r²SCAN predicts that Ti3Ni2Pd2Sb4 (titanium nickel palladium antimonide) (Pm) has a Fermi-level density of states g(EF) in the presence of SOC of 0.24 per eV per atom. r²SCAN predicts that Ba2HN (R-3m) has a calculated band gap of 1.35 eV. r²SCAN predicts that a (110)-oriented surface of CHf4N (I41md) has a work function Φ of 4.42 eV. PET-OMat-S (machine-learned potential) gives intermetallic HfTiMoPd (F-43m) (remark: without LO-TO splitting) a top zone-centre optical mode of 212 cm^-1. r2SCAN+rVV10 gives Fr2RbYbCl6 (francium rubidium ytterbium chloride) (Fm-3m) a magnetization of 0.033 T. r2SCAN+rVV10 gives RbTl3Br8 (C2/m) a me* along b of 0.67 mₑ, an electron effective mass along a direction 18° from [101] of 1.9 mₑ and an electron effective mass along a direction 15° from [10−1] of 7.0 mₑ. r²SCAN predicts that Sc2NiGe3 (scandium nickel germanide) (Cm) has a bulk resistivity times mean free path along the axis where the product is largest of 21.0 ×10⁻¹⁶ Ω m². r²SCAN predicts that intermetallic Ti2TaRh3 (P4/mmm) has a K0 of 224 GPa. r²SCAN gives a (102)-oriented surface of La2MoO6 (lanthanum molybdenum oxide) (I-42m) (terminated by O (out of LaO), with La (out of LaO) and O beneath, from the bulk band edges) a valence band maximum below the vacuum level of 6.50 eV. HSE06 + SOC predicts that electrons in YCuHfS4 (Imma) has a S (900 K, doping 1e+18 cm⁻³) of -497 μV/K, a S (900 K, doping 1e+19 cm⁻³) of -312 μV/K and a S (900 K, doping 1e+20 cm⁻³) of -146 μV/K. HSE06+BSE gives a sheet of SbTeCl (P3m1) (2 layers) a binding energy of the lowest zero-momentum exciton of 0.299 eV and an energy of the lowest optically active exciton of 1.043 eV. r²SCAN gives intermetallic CuInGa2 (Cmcm) a bulk resistivity times mean free path along the axis where the product is largest of 10.2 ×10⁻¹⁶ Ω m². r2SCAN+rVV10 predicts that K10SSe4 (I4/m) has a cell volume per atom of 36.2 A^3/atom. r2SCAN+rVV10 predicts that PdSeBr2 (P-1) has a ΔE_hull of 8 meV atom⁻¹, a cohesive energy per atom of 2.87 eV atom⁻¹ and a density of 5.64 g cm⁻³. r²SCAN predicts that NiPSe3 (C2/m) (remark: not the ground state) has a magnetic moment of 0.40 μB/atom. r²SCAN gives Cu2AuGa (P4/mmm) a g(EF) of 0.28 per eV per atom. r2SCAN+U gives Ce4MoO10 (cerium molybdenum oxide) (R-3m) a ΔE_hull of 47 meV atom⁻¹ and a density of 7.10 g cm⁻³. r²SCAN predicts that a (10-10)-oriented surface of intermetallic UCuGa (P63/mmc) (CuGa-terminated, with 2 U beneath) has an outward shift δz of outer Cu atoms with respect to mid-slab of -0.15 Å and an outward shift δz of outer Ga atoms with respect to mid-slab of -0.01 Å. r²SCAN predicts that a (10-10)-oriented surface of Sc2Fe3Si (scandium iron silicide) (P63/mmc) (12.7 Å film) (remark: doubtful) has a surface energy of 1.95 J/m². r²SCAN predicts that Cd2Fe3Si (cadmium iron silicide) (R-3m) has a cell volume per atom of 14.7 A^3/atom. r2SCAN with hybrid band edges predicts that amorphous Si0.8Ti0.2O1.22N0.52 on 4H-SiC (remark: a learned potential made the glass; this method failed a lab check: barrier for electrons) has an electron barrier height of 0.90 eV. r²SCAN predicts that CsP4N7 (Pnma) has a cell volume per atom of 12.3 A^3/atom. r2SCAN+rVV10 gives BaAg5Se4 (barium silver selenide) (Immm) an Ag 4d partial density of states at the Fermi level per eV per Ag atom of 0.18, a Ba 5d partial density of states at the Fermi level per eV per Ba atom of 0.14 and a Se 4p partial density of states at the Fermi level per eV per Se atom of 0.68. PBEsol predicts that a (100)-oriented surface of RaSr2F6 (radium strontium fluoride) (I4/mmm) (8.4 Å film) has a surface energy of 0.47 J/m².